First-principles data

Crystal & Symmetry & Case & Functional & Lowering of the HSE06 energy gap E_g by one-shot GW [eV] \\
\hline
magnesium cobalt hydride & I4mm & start: HSE06 & derived from G0W0 from HSE06 & -0.46 \\